DFT results

When LiO (lithium peroxide) (C2/m) is calculated with HISS, the volume of the unit cell is 69.50 Å³, the number of atoms in the cell is 8 and the volume per atom is 8.687 Å³.

We ran DFT-LDA on AsS2 (P-3m1) and found that its volume of the unit cell is 56.85 Å³ and its number of formula units Z is 1.